First-principles data

- La$_{5}$CoAu$_{2}$ [Pbam, No. 55], (010)-oriented surface, 6.2-Å-thick slab: PBEsol+DMFT electronic heat capacity coefficient γ 20.688 mJ/(mol K²)